PBE+D3(BJ) gives cubic SrF2 (Fm-3m) (-0.8% biaxial strain in the (001) plane) a strain energy Es of 0.959 meV per atom and a mean biaxial stress (tension positive) of -1.070 GPa.

DFT (PBEsol) gives rutile SnO₂ (P4₂/mnm, #136) (-4.5% biaxial strain in the (001) plane, other dimensions held) a strain energy Es of 71.66 meV per atom and a mean biaxial stress (tension positive) of -22.83 GPa.

PET-OMAD-S (machine-learned potential) predicts that K₃Cl₂Br (I4/mmm, #139) (+2% uniaxial strain along [110]) has a strain energy Es of 1.367 meV per atom and a σ (uniaxial, tension positive) of 0.649 GPa.

DFT-LDA predicts that wurtzite ZnS (+1.6% uniaxial strain along [0001]) has a strain energy Es of 1.835 meV per atom and a σ (uniaxial, tension positive) of 1.996 GPa.

DFT (PBEsol) predicts that ZnO (zinc oxide) (F-43m, #216) (+2% uniaxial strain along [001], other dimensions held) has a strain energy Es of 1.624 meV per atom and a σ (uniaxial, tension positive) of 3.431 GPa.

GFN1-xTB (tight binding) gives SnGeSi (Cm, #8) (+2.4% biaxial strain in the (100) plane, other dimensions held) a strain energy Es of 12.54 meV per atom and a mean biaxial stress (tension positive) of 3.115 GPa.

PET-OMAD-S (machine-learned potential) predicts that HfIr₃ intermetallic (Pm-3m, #221) (+2.4% biaxial strain in the (001) plane, other dimensions held) has a strain energy Es of 31.05 meV per atom and a mean biaxial stress (tension positive) of 13.11 GPa.

EAM (force field) predicts that Fe₃Co₂Ni₇ intermetallic (Pmm2, #25) (+3.6% biaxial strain in the (001) plane) has a strain energy Es of 8.242 meV per atom and a mean biaxial stress (tension positive) of 2.405 GPa.

optB88-vdW gives gamma-TiAl (P4/mmm) (-1.5% biaxial strain in the (001) plane) (remark: doubtful) a strain energy Es of 3.783 meV per atom.

PET-OMAD-S+D3(BJ) (machine-learned potential) predicts that ordered Zr₀.₅Ti₀.₅O₂ (Cmmm, #65) (-0.5% biaxial strain in the (001) plane) has a strain energy Es of 0.663 meV per atom and a mean biaxial stress (tension positive) of -1.862 GPa.

PET-OMat-S (machine-learned potential) gives MgO (magnesium oxide) (+2% biaxial strain in the (110) plane, other dimensions held) a strain energy Es of 8.869 meV per atom and a mean biaxial stress (tension positive) of 7.052 GPa.

PET-OMat-S+D3(BJ) (machine-learned potential) gives CaMg₂N₂ (calcium magnesium nitride) (P-3m1, #164) (-1.6% biaxial strain in the (0001) plane) a strain energy Es of 5.501 meV per atom and a mean biaxial stress (tension positive) of -4.436 GPa.

MACE-MPA-0 (machine-learned potential) predicts that CaNiSi₂O₆ (C2/c, #15) (+1% uniaxial strain along [001]) has a strain energy Es of 0.562 meV per atom and a σ (uniaxial, tension positive) of 1.590 GPa.

PET-OMAD-S (machine-learned potential) gives diamond (C) (-1.6% biaxial strain in the (001) plane) a strain energy Es of 10.01 meV per atom and a mean biaxial stress (tension positive) of -18.34 GPa.

r2SCAN meta-GGA gives AlB₂N₂P (P3m1, #156) (-1.5% biaxial strain in the (0001) plane) a strain energy Es of 6.961 meV per atom and a mean biaxial stress (tension positive) of -7.522 GPa.

optB88-vdW predicts that tetragonal PtS (+1% uniaxial strain along [001], other dimensions held) has a strain energy Es of 1.597 meV per atom and a σ (uniaxial, tension positive) of 2.830 GPa.

SevenNet-0+D3(BJ) (machine-learned potential) predicts that Mg2CdZn2O5 (R3m) (+2% uniaxial strain along [11-20]) has a strain energy Es of 1.408 meV per atom and a σ (uniaxial, tension positive) of 1.730 GPa.

SevenNet-l3i5 (machine-learned potential) predicts that AgCu₃Ni₂Sn₂ intermetallic (Pm, #6) (+1% biaxial strain in the (001) plane) has a strain energy Es of 1.278 meV per atom and a mean biaxial stress (tension positive) of 1.323 GPa.

PET-OMat-S (machine-learned potential) predicts that cubic ReO₃ (+1.2% biaxial strain in the (001) plane) has a strain energy Es of 7.375 meV per atom and a mean biaxial stress (tension positive) of 7.038 GPa.

PBE+D3 gives CdAs2 (I4122) (-2.4% biaxial strain in the (001) plane) a strain energy Es of 4.961 meV per atom and a mean biaxial stress (tension positive) of -1.343 GPa.

SevenNet-0+D3(BJ) (machine-learned potential) gives Sr₂NH (R-3m, #166) (+2.4% uniaxial strain along [11-20]) a strain energy Es of 2.283 meV per atom and a σ (uniaxial, tension positive) of 1.582 GPa.

r2SCAN meta-GGA predicts that vacancy-ordered double perovskite Cs₂SnCl₆ (-0.5% biaxial strain in the (001) plane) has a strain energy Es of 0.200 meV per atom and a mean biaxial stress (tension positive) of -0.101 GPa.

PBE+D3(BJ) gives fluorite-type SrCl2 (Fm-3m) (-0.5% biaxial strain in the (110) plane) a strain energy Es of 0.229 meV per atom and a mean biaxial stress (tension positive) of -0.269 GPa.

PET-MAD-S 1.6 (machine-learned potential) predicts that rock-salt BaTe (Fm-3m, #225) (-0.75% uniaxial strain along [001]) has a strain energy Es of 0.534 meV per atom and a σ (uniaxial, tension positive) of -0.540 GPa.

SevenNet-l3i5 (machine-learned potential) gives GeSi₂N₄ (Imma, #74) (+0.8% biaxial strain in the (001) plane) a strain energy Es of 1.714 meV per atom and a mean biaxial stress (tension positive) of 3.809 GPa.

CHGNet 0.3.0 (machine-learned potential) predicts that rock-salt LaAs (Fm-3m, #225) (-1.2% biaxial strain in the (001) plane) has a strain energy Es of 1.958 meV per atom and a mean biaxial stress (tension positive) of -0.957 GPa.

LAK predicts that ordered Ge₀.₂₅Si₀.₇₅ (P-4m2, #115) (+1.5% shear strain between [110] and [001]) has a strain energy Es of 1.236 meV per atom and a shear component of the stress tensor of 1.248 GPa.

PET-OMAD-S (machine-learned potential) predicts that SrMg₂N₂ (strontium magnesium nitride) (P-3m1, #164) (+0.8% biaxial strain in the (0001) plane) has a strain energy Es of 1.219 meV per atom and a mean biaxial stress (tension positive) of 1.699 GPa.

LAK gives HfSiC₂ (P-4m2, #115) (+0.75% biaxial strain in the (001) plane) a strain energy Es of 1.239 meV per atom and a mean biaxial stress (tension positive) of 2.093 GPa.

TPSS predicts that AlN (aluminum nitride) (+1.5% uniaxial strain along [11-20], other dimensions held) has a strain energy Es of 2.670 meV per atom and a σ (uniaxial, tension positive) of 5.542 GPa.

PBE+D3 gives GaSb (gallium antimonide) (-0.75% biaxial strain in the (110) plane) a strain energy Es of 1.165 meV per atom and a mean biaxial stress (tension positive) of -0.789 GPa.

DFT (PBEsol) gives zinc-blende CdS (F-43m, #216) (+4.5% biaxial strain in the (001) plane) a strain energy Es of 13.20 meV per atom and a mean biaxial stress (tension positive) of 1.896 GPa.